DFT results

compound; space group; system; theory; remark; result
WMoS4; Amm2; F replacing S, crystallographic site 4d, (x, y, z) = (0, 0.12, 0.33); r²SCAN+rVV10 with HSE06 band edges; -; "no. of unpaired e⁻ (charge +1) 0.00; no. of unpaired e⁻ (charge 0) 1; no. of unpaired e⁻ (charge -1) 0.00"
Mg2ZnSe2S; Cmc21; Li replacing Mg; r²SCAN with HSE06 band edges; further charges may be stable; "no. of unpaired e⁻ (charge 0) 1; no. of unpaired e⁻ (charge -1) 0.00"
CaCrO4; I41/amd; O monovacancy; r²SCAN with HSE06 band edges; further charges may be stable; "no. of unpaired e⁻ (charge +1) 1; no. of unpaired e⁻ (charge 0) 0.00"
La2O2Se; P-3m1; O monovacancy; r²SCAN with HSE06 band edges; further charges may be stable; "no. of unpaired e⁻ (charge +2) 0.00; no. of unpaired e⁻ (charge +1) 1; no. of unpaired e⁻ (charge 0) 0.00"
Cu2MgSnSe4; I-4; Mg monovacancy; r²SCAN with HSE06 band edges; further charges may be stable; "no. of unpaired e⁻ (charge 0) 0.00; no. of unpaired e⁻ (charge -1) 1; no. of unpaired e⁻ (charge -2) 0.00"
LiScO2; I41/amd; Sc monovacancy; r²SCAN with HSE06 band edges; further charges may be stable; "no. of unpaired e⁻ (charge +1) 0.00; no. of unpaired e⁻ (charge -2) 1; no. of unpaired e⁻ (charge -3) 0.00"
Cs2Te3; Cmc21; Te vacancy, site 8b at 0.25 0.33 0.85; r²SCAN+rVV10 with HSE06 band edges; -; "no. of unpaired e⁻ (charge +2) 0.00; no. of unpaired e⁻ (charge +1) 1; no. of unpaired e⁻ (charge 0) 0.00"
Ac3Si2S8I; C2/c; S monovacancy, Wyck. 8f, x/a = 0.22, y/b = 0.43, z/c = 0.41; r²SCAN+rVV10 with HSE06 band edges; further charges may be stable; "no. of unpaired e⁻ (charge +2) 0.00; no. of unpaired e⁻ (charge 0) 0.00; no. of unpaired e⁻ (charge -1) 1; no. of unpaired e⁻ (charge -2) 0.00"
Ba3Sb2S7; C2/c; Ba monovacancy, Wyck. 8f, x/a = 0.13, y/b = 0.26, z/c = 0.44; r²SCAN+rVV10 with HSE06 band edges; further charges may be stable; "no. of unpaired e⁻ (charge +3) 1; no. of unpaired e⁻ (charge +2) 0.00; no. of unpaired e⁻ (charge +1) 1; no. of unpaired e⁻ (charge 0) 0.00; no. of unpaired e⁻ (charge -2) 0.00"
Ba2InSbO6; Fm-3m; K on Ba's site; r²SCAN with HSE06 band edges; further charges may be stable; "no. of unpaired e⁻ (charge 0) 1; no. of unpaired e⁻ (charge -1) 0.00"
SrLaMgTaO6; Pc; Ca on La's site; r²SCAN with HSE06 band edges; -; "no. of unpaired e⁻ (charge +1) 0.00; no. of unpaired e⁻ (charge 0) 1; no. of unpaired e⁻ (charge -1) 0.00"
alpha-Si3N4; P31c; B replacing N, Wyckoff position 2a (0, 0, 0.29); r²SCAN with HSE06 band edges; -; "no. of unpaired e⁻ (charge +2) 2; no. of unpaired e⁻ (charge +1) 1; no. of unpaired e⁻ (charge 0) 0.00; no. of unpaired e⁻ (charge -1) 1; no. of unpaired e⁻ (charge -2) 0.00"
Li3NbO4; P2/c; Cl on O's site, site 4g at 0.26 0.14 0.02; r²SCAN with HSE06 band edges; further charges may be stable; "no. of unpaired e⁻ (charge +1) 0.00; no. of unpaired e⁻ (charge 0) 1; no. of unpaired e⁻ (charge -1) 0.00"
TiSn7O16; Immm; N replacing O, 8l site at (0, 0.19, 0.12); r²SCAN with HSE06 band edges; further charges may be stable; "no. of unpaired e⁻ (charge 0) 1; no. of unpaired e⁻ (charge -1) 0.00"
CuHg2AlS4; I-4; Cu on Hg's site, site 2b at 0 0 0.5; r²SCAN with HSE06 band edges; further charges may be stable; "no. of unpaired e⁻ (charge 0) 1; no. of unpaired e⁻ (charge -1) 0.00"
Mg2GaSbN4; Pmn21; Zn replacing Ga; r²SCAN with HSE06 band edges; -; "no. of unpaired e⁻ (charge 0) 1; no. of unpaired e⁻ (charge -1) 0.00"